Computed values

Within r2SCAN meta-GGA, ordered Zr₀.₅Ti₂.₅Nb (Fmm2) is found to have a largest sphere-integrated spin magnetisation of 0.90 μ_B.

Within r2SCAN+rVV10 with HSE06 band edges, the hexagonal InGaO₃(0001)/InSe(0001) (P6₃/mmc) heterojunction is found to have a VBM of InGaO₃ relative to InSe of -1.30 eV and a CBM of InGaO₃ relative to InSe of 0.87 eV.

BaSr₂Ca₂O₅ (C2/m) was studied in HSE06 hybrid DFT, where its computed smallest valence-to-conduction band gap at the same k-point equals 4.563 eV.

Within PET-OMat-S (machine-learned potential), Rb2AgBiBr6 (Fm-3m) (+2% uniaxial strain along [111], other dimensions held) is found to have an E_strain of 1.291 meV/atom and a uniaxial stress σ (positive in tension) of 0.554 GPa.

NaGdF₄ (P1) was studied in r2SCAN+U ΔSCF, scaled to measurement, where its estimated lowest 4f→5d absorption energy of Ce³⁺ equals 5.04 eV.

NaPd₃Si₂ (Imm2) was studied in r2SCAN meta-GGA, where its volume per atom equals 16.3 Å3/atom.

BaCuInSn₂ (Imm2) (on the lattice of BaPtInSn2) was studied in optB88-vdW, where its D(E) averaged from about 0.2 eV below to about 0.2 eV above E_F equals 0.322 states/eV per atom.

Within HSE06 hybrid DFT, NiFeCr₄S₈ (F4̄3m) is found to have a computed minimum direct band gap of 0.88 eV.

Within r2SCAN meta-GGA, CuGe₂P₃ (Imm2) is found to have a density ρ of 4.37 g/cm^3, an energy relative to the most stable decomposition products of 5 meV/atom and a cohesive energy of 3.77 eV atom⁻¹. When CuGe2P3 (phase not stated) is measured, the density is 4.318 g/cm³.

Within PET-OMat-S (machine-learned potential), PdNiGe (P4/nmm) is found to have a lowest ω_opt(Γ) (< 0 if imaginary) of 93.14 cm^-1.

MgV₃O₇ (Pnma) (temperature: 300, grain: 20) was studied in Boltzmann equation in PET-OMat, on a structure that the potential relaxed and DFT didn't (remark: without scattering by spins), where its lattice thermal conductivity along the b axis at room temperature from the Boltzmann transport equation with a machine-learning potential equals 4.28 W m⁻¹ K⁻¹, its MLIP-based BTE lattice thermal conductivity along c at room temperature equals 3.30 W m⁻¹ K⁻¹ and its κ_l,avg (grain size 20 nm, 300 K, MLIP-BTE) equals 2.06 W m⁻¹ K⁻¹.

Be2Al6O11 (P21) was studied in r2SCAN meta-GGA, where its density ρ equals 3.76 g/cm^3, its energy relative to the most stable decomposition products equals 24 meV/atom and its cohesive energy equals 6.41 eV atom⁻¹.

the monoclinic Bi₃FeMo₂O₁₂(110) surface was studied in r2SCAN+U, where its E_surf equals 0.49 J/m².

Within r2SCAN with spin–orbit coupling, Ca₂AsI (R3̄m) is found to have an intrinsic carrier conc. (T = 900 K) of 3.4e+15 cm⁻³.

Mg₆MnVO₈ (P4/mmm) was studied in r2SCAN+U, where its ΔE_hull equals 36 meV/atom and its density ρ equals 4.08 g/cm^3.

CoTiF₆ (R3̄) was studied in r2SCAN+U, where its net spin moment equals 0.00 μB per atom.

Within r2SCAN+rVV10, Eu₂SeAt₂ (R3̄m) is found to have a m*_DOS (electrons) of 1.3 m_0, an electron effective density of states (Nc) at room temperature of 3.6e+19 cm⁻³, an energy of the next same-spin conduction band above the lowest conduction band of 1.82 eV, a separation between the spin-up and spin-down conduction band minima of 0.54 eV, a m_h of 5.2 m_0 and a valence-band density-of-states effective mass of 4.6 m_0.

Within r2SCAN meta-GGA, the Gd₂CBr(101̄0) surface (P6₃/mmc) (terminated by Br (out of Gd₂Br) over 2 Gd (out of Gd₂Br) and 2 C) is found to have an average surface stress (f_xx + f_yy)/2 (positive in tension) of 0.6 N/m.

C54-TiSi₂(010)/Si(001) interface with Ga substituted for Si (1.35×10¹⁴ per cm²) was studied in HSE06 hybrid DFT (remark: the contact is strongly strained; the reference site may not be converged; an idealized interface; the same calculation in r2SCAN failed its lab check), where its segregation energy from bulk Si equals -1.43 eV, its ΔE_seg from C54-TiSi₂ equals -0.87 eV and its partition energy between C54-TiSi₂ and Si (E in C54-TiSi₂ minus E in Si) equals -0.56 eV.

Within r2SCAN meta-GGA, Y3MgIr2 (P4/mmm) is found to have a computed VBM–CBM gap of 0.00 eV.

Within r2SCAN meta-GGA, Zr4CuGe (P4/mcc) is found to have a color coordinate L* of 79, an a* (CIELAB colour) of 0.00, a CIELAB b* of 8 and a C* (CIELAB color) of 8.

Cu2Ge3 (P63/mmc) was studied in r2SCAN meta-GGA (remark: without LO-TO splitting), where its top zone-centre optical mode equals 227 cm^-1.

Within MS0, NdOAt (P4/nmm) is found to have a largest single-site spin moment (m_max) of 2.574 μ_B.

KNa₂P (Pmmn) was studied in r2SCAN+rVV10, where its avg. Bader charge (K) equals 0.71 e, its avg. Bader charge (Na) equals 0.75 e and its avg. Bader charge (P) equals -2.21 e.